Calculated properties

Crystal	Symmetry	Functional	Result
Rb2GeS3	C2/m	r2SCAN+rVV10	D_calc 3.14 g/cm³; signed distance to the hull of all other phases (positive above) -28 meV per atom; E_coh 3.62 eV/atom
Ga₃NiYCa	Pmmn	r2SCAN	D_calc 5.40 g/cm³; signed distance to the hull of all other phases (positive above) 15 meV per atom; E_coh 3.86 eV/atom; density of states at the Fermi level 0.54 per eV per atom
Pt₅Ni₇	Pmmm	r2SCAN	D_calc 15 g/cm³
Mo₂LaSi₂C	P4/mmm	r2SCAN	D_calc 6.74 g/cm³; signed distance to the hull of all other phases (positive above) -41 meV per atom; E_coh 5.87 eV/atom; density of states at the Fermi level 0.46 per eV per atom
WCu₂O₆	Pc	r2SCAN	D_calc 6.15 g/cm³; signed distance to the hull of all other phases (positive above) 97 meV per atom; E_coh 4.92 eV/atom
Ti₂ZnGeS₆	Pnma	r2SCAN+rVV10	D_calc 3.58 g/cm³; signed distance to the hull of all other phases (positive above) 28 meV per atom; E_coh 4.54 eV/atom; density of states at the Fermi level 0.07 per eV per atom
In₂Zn₃BaO₇	P6₃mc	r2SCAN	D_calc 6.20 g/cm³
HfSiS	P4/nmm	r2SCAN+rVV10	D_calc 8.01 g/cm³; signed distance to the hull of all other phases (positive above) -104 meV per atom; E_coh 6.16 eV/atom; density of states at the Fermi level 0.12 per eV per atom